DFT results

Zn₅Ni₆Mn in Cmmm was studied in r²SCAN, where its plasma frequency equals 4.26 eV, its rms Fermi velocity equals 5.29 ×10⁵ m/s, its resistivity times mean free path equals 15.6 ×10⁻¹⁶ Ω m², its lowest plasma frequency equals 2.74 eV, its highest plasma frequency equals 5.31 eV and its resistivity times mean free path along best axis equals 10.7 ×10⁻¹⁶ Ω m².

Within r²SCAN, Zn₃Pd₂Zr₂ in C2/m is found to have a plasma frequency of 3.73 eV, a rms Fermi velocity of 3.96 ×10⁵ m/s, a resistivity times mean free path of 15.9 ×10⁻¹⁶ Ω m², a lowest plasma frequency of 3.22 eV, a highest plasma frequency of 4.25 eV and a resistivity times mean free path along best axis of 13.6 ×10⁻¹⁶ Ω m².

Within r2SCAN+rVV10, UIn₂Te₃ in C2/m is found to have a plasma frequency of 1.57 eV, a rms Fermi velocity of 2.80 ×10⁵ m/s, a resistivity times mean free path of 59.1 ×10⁻¹⁶ Ω m², a lowest plasma frequency of 1.16 eV, a highest plasma frequency of 2.03 eV and a resistivity times mean free path along best axis of 37.2 ×10⁻¹⁶ Ω m².

BiAu₄Ca₃ in R3̄m was studied in r²SCAN, where its plasma frequency equals 3.42 eV, its rms Fermi velocity equals 5.18 ×10⁵ m/s, its resistivity times mean free path equals 23.1 ×10⁻¹⁶ Ω m², its lowest plasma frequency equals 3.15 eV, its highest plasma frequency equals 3.55 eV and its resistivity times mean free path along best axis equals 21.4 ×10⁻¹⁶ Ω m².

NiCa in Cmcm was studied in r²SCAN, where its plasma frequency equals 3.35 eV, its rms Fermi velocity equals 4.47 ×10⁵ m/s, its resistivity times mean free path equals 20.3 ×10⁻¹⁶ Ω m², its lowest plasma frequency equals 2.61 eV, its highest plasma frequency equals 4.08 eV and its resistivity times mean free path along best axis equals 12.4 ×10⁻¹⁶ Ω m².

Al₈Rh₂Ge in C2/m was studied in r²SCAN, where its plasma frequency equals 4.50 eV, its rms Fermi velocity equals 6.99 ×10⁵ m/s, its resistivity times mean free path equals 18.4 ×10⁻¹⁶ Ω m², its lowest plasma frequency equals 4.13 eV, its highest plasma frequency equals 4.97 eV and its resistivity times mean free path along best axis equals 15.2 ×10⁻¹⁶ Ω m².

Y5TeSe4 in C2/m was studied in r2SCAN+rVV10, where its plasma frequency equals 4.37 eV, its rms Fermi velocity equals 6.04 ×10⁵ m/s, its resistivity times mean free path equals 16.6 ×10⁻¹⁶ Ω m², its lowest plasma frequency equals 3.75 eV, its highest plasma frequency equals 4.67 eV and its resistivity times mean free path along best axis equals 14.9 ×10⁻¹⁶ Ω m².

Within r²SCAN, Ir₂Sm₃Si₂ in Cmcm is found to have a plasma frequency of 2.66 eV, a rms Fermi velocity of 3.74 ×10⁵ m/s, a resistivity times mean free path of 27.9 ×10⁻¹⁶ Ω m², a lowest plasma frequency of 1.83 eV, a highest plasma frequency of 3.34 eV and a resistivity times mean free path along best axis of 16.9 ×10⁻¹⁶ Ω m².

Zn₃Zr in Pmmn was studied in r²SCAN, where its plasma frequency equals 4.74 eV, its rms Fermi velocity equals 5.12 ×10⁵ m/s, its resistivity times mean free path equals 11.6 ×10⁻¹⁶ Ω m², its lowest plasma frequency equals 3.73 eV, its highest plasma frequency equals 5.48 eV and its resistivity times mean free path along best axis equals 8.31 ×10⁻¹⁶ Ω m².

La2CuIn3 in Pmm2 was studied in r²SCAN, where its plasma frequency equals 3.33 eV, its rms Fermi velocity equals 4.38 ×10⁵ m/s, its resistivity times mean free path equals 21.2 ×10⁻¹⁶ Ω m², its lowest plasma frequency equals 2.57 eV, its highest plasma frequency equals 4.34 eV and its resistivity times mean free path along best axis equals 11.7 ×10⁻¹⁶ Ω m².

NiCoMg₁₄ in Amm2 was studied in r²SCAN, where its plasma frequency equals 4.92 eV, its rms Fermi velocity equals 7.57 ×10⁵ m/s, its resistivity times mean free path equals 16.8 ×10⁻¹⁶ Ω m², its lowest plasma frequency equals 4.64 eV, its highest plasma frequency equals 5.12 eV and its resistivity times mean free path along best axis equals 15.8 ×10⁻¹⁶ Ω m².

Within r²SCAN, Pt₄Co₃Fe in Pmma is found to have a plasma frequency of 5.30 eV, a rms Fermi velocity of 5.68 ×10⁵ m/s, a resistivity times mean free path of 12.1 ×10⁻¹⁶ Ω m², a lowest plasma frequency of 5.11 eV, a highest plasma frequency of 5.58 eV and a resistivity times mean free path along best axis of 10.3 ×10⁻¹⁶ Ω m².

Rb3Tl3As2 in Cmcm was studied in r2SCAN+rVV10, where its plasma frequency equals 0.97 eV, its rms Fermi velocity equals 2.14 ×10⁵ m/s, its resistivity times mean free path equals 131 ×10⁻¹⁶ Ω m², its lowest plasma frequency equals 0.64 eV, its highest plasma frequency equals 1.24 eV and its resistivity times mean free path along best axis equals 97.5 ×10⁻¹⁶ Ω m².

Within r²SCAN, Hf6NbBi2 in P-62m is found to have a plasma frequency of 2.05 eV, a rms Fermi velocity of 2.15 ×10⁵ m/s, a resistivity times mean free path of 27.3 ×10⁻¹⁶ Ω m², a lowest plasma frequency of 1.94 eV, a highest plasma frequency of 2.25 eV and a resistivity times mean free path along best axis of 23.0 ×10⁻¹⁶ Ω m².

Within r²SCAN, Cu₂BaSi₂ in I4/mmm is found to have a plasma frequency of 5.39 eV, a rms Fermi velocity of 7.30 ×10⁵ m/s, a resistivity times mean free path of 12.8 ×10⁻¹⁶ Ω m², a lowest plasma frequency of 5.03 eV, a highest plasma frequency of 6.04 eV and a resistivity times mean free path along best axis of 11.0 ×10⁻¹⁶ Ω m².

Within r²SCAN, LaYZnAl in F-43m is found to have a plasma frequency of 3.20 eV, a rms Fermi velocity of 3.81 ×10⁵ m/s and a resistivity times mean free path of 19.9 ×10⁻¹⁶ Ω m².

Ni₅SrGe₂ in Immm was studied in r²SCAN, where its plasma frequency equals 3.49 eV, its rms Fermi velocity equals 3.38 ×10⁵ m/s, its resistivity times mean free path equals 15.0 ×10⁻¹⁶ Ω m², its lowest plasma frequency equals 2.88 eV, its highest plasma frequency equals 4.35 eV and its resistivity times mean free path along best axis equals 10.5 ×10⁻¹⁶ Ω m².

CaCuAu4Zn2 in R-3m was studied in r²SCAN, where its plasma frequency equals 5.94 eV, its rms Fermi velocity equals 8.63 ×10⁵ m/s, its resistivity times mean free path equals 13.0 ×10⁻¹⁶ Ω m², its lowest plasma frequency equals 3.91 eV, its highest plasma frequency equals 6.73 eV and its resistivity times mean free path along best axis equals 10.3 ×10⁻¹⁶ Ω m².

Within r²SCAN, AlGa₃Hf₃ in Cmcm is found to have a plasma frequency of 3.59 eV, a rms Fermi velocity of 4.46 ×10⁵ m/s, a resistivity times mean free path of 17.7 ×10⁻¹⁶ Ω m², a lowest plasma frequency of 3.42 eV, a highest plasma frequency of 3.67 eV and a resistivity times mean free path along best axis of 16.4 ×10⁻¹⁶ Ω m².

AuBa₄Se₃ in Pmmm was studied in r2SCAN+rVV10, where its plasma frequency equals 1.98 eV, its rms Fermi velocity equals 3.26 ×10⁵ m/s, its resistivity times mean free path equals 43.9 ×10⁻¹⁶ Ω m², its lowest plasma frequency equals 1.72 eV, its highest plasma frequency equals 2.13 eV and its resistivity times mean free path along best axis equals 36.7 ×10⁻¹⁶ Ω m².

Within r²SCAN, Cu₂CoLa₄ in C2/m is found to have a plasma frequency of 2.90 eV, a rms Fermi velocity of 3.16 ×10⁵ m/s, a resistivity times mean free path of 20.0 ×10⁻¹⁶ Ω m², a lowest plasma frequency of 2.68 eV, a highest plasma frequency of 3.15 eV and a resistivity times mean free path along best axis of 17.5 ×10⁻¹⁶ Ω m².

MgNiCu14 in Amm2 was studied in r²SCAN, where its plasma frequency equals 5.94 eV, its rms Fermi velocity equals 7.29 ×10⁵ m/s, its resistivity times mean free path equals 11.1 ×10⁻¹⁶ Ω m², its lowest plasma frequency equals 5.16 eV, its highest plasma frequency equals 6.38 eV and its resistivity times mean free path along best axis equals 9.70 ×10⁻¹⁶ Ω m².

Within r²SCAN, Y5Al3 in I4/mcm is found to have a plasma frequency of 2.34 eV, a rms Fermi velocity of 2.76 ×10⁵ m/s, a resistivity times mean free path of 26.6 ×10⁻¹⁶ Ω m², a lowest plasma frequency of 1.76 eV, a highest plasma frequency of 3.20 eV and a resistivity times mean free path along best axis of 15.1 ×10⁻¹⁶ Ω m².

Within r²SCAN, CaY2Pd2 in P4/mbm is found to have a plasma frequency of 3.09 eV, a rms Fermi velocity of 3.12 ×10⁵ m/s, a resistivity times mean free path of 17.4 ×10⁻¹⁶ Ω m², a lowest plasma frequency of 2.97 eV, a highest plasma frequency of 3.31 eV and a resistivity times mean free path along best axis of 15.2 ×10⁻¹⁶ Ω m².

Within r²SCAN, CuCo₅Sc₂B₂ in P4/mbm is found to have a plasma frequency of 2.55 eV, a rms Fermi velocity of 2.45 ×10⁵ m/s, a resistivity times mean free path of 19.9 ×10⁻¹⁶ Ω m², a lowest plasma frequency of 1.80 eV, a highest plasma frequency of 3.61 eV and a resistivity times mean free path along best axis of 10.3 ×10⁻¹⁶ Ω m².

Zr₃Sc₂C₄ in C2/m was studied in r²SCAN, where its plasma frequency equals 2.73 eV, its rms Fermi velocity equals 3.95 ×10⁵ m/s, its resistivity times mean free path equals 28.5 ×10⁻¹⁶ Ω m², its lowest plasma frequency equals 2.07 eV, its highest plasma frequency equals 3.17 eV and its resistivity times mean free path along best axis equals 23.7 ×10⁻¹⁶ Ω m².

GaCuRhZr in F4̄3m was studied in r²SCAN, where its plasma frequency equals 4.22 eV, its rms Fermi velocity equals 4.06 ×10⁵ m/s and its resistivity times mean free path equals 11.4 ×10⁻¹⁶ Ω m².

AuAg₇F₁₂ in Immm was studied in r²SCAN, where its plasma frequency equals 1.20 eV, its rms Fermi velocity equals 2.11 ×10⁵ m/s, its resistivity times mean free path equals 76.4 ×10⁻¹⁶ Ω m², its lowest plasma frequency equals 0.66 eV, its highest plasma frequency equals 1.73 eV and its resistivity times mean free path along best axis equals 39.3 ×10⁻¹⁶ Ω m².

Al₃Ir₂Y in P6/mmm was studied in r²SCAN, where its plasma frequency equals 4.68 eV, its rms Fermi velocity equals 5.99 ×10⁵ m/s, its resistivity times mean free path equals 15.7 ×10⁻¹⁶ Ω m², its lowest plasma frequency equals 3.30 eV, its highest plasma frequency equals 6.63 eV and its resistivity times mean free path along best axis equals 9.07 ×10⁻¹⁶ Ω m².

Ba2In2Bi2P in C2/m was studied in r2SCAN+rVV10, where its plasma frequency equals 4.52 eV, its rms Fermi velocity equals 9.80 ×10⁵ m/s, its resistivity times mean free path equals 25.1 ×10⁻¹⁶ Ω m², its lowest plasma frequency equals 1.06 eV, its highest plasma frequency equals 5.68 eV and its resistivity times mean free path along best axis equals 16.0 ×10⁻¹⁶ Ω m².

CrTl₃Sb₂Te₆ in C2/m was studied in r2SCAN+rVV10, where its plasma frequency equals 0.35 eV, its rms Fermi velocity equals 2.30 ×10⁵ m/s, its resistivity times mean free path equals 984 ×10⁻¹⁶ Ω m², its lowest plasma frequency equals 0.32 eV, its highest plasma frequency equals 0.38 eV and its resistivity times mean free path along best axis equals 791 ×10⁻¹⁶ Ω m².

Within r²SCAN, Pt₈Ba₂As in Amm2 is found to have a plasma frequency of 3.16 eV, a rms Fermi velocity of 4.08 ×10⁵ m/s, a resistivity times mean free path of 21.2 ×10⁻¹⁶ Ω m², a lowest plasma frequency of 2.40 eV, a highest plasma frequency of 4.02 eV and a resistivity times mean free path along best axis of 13.7 ×10⁻¹⁶ Ω m².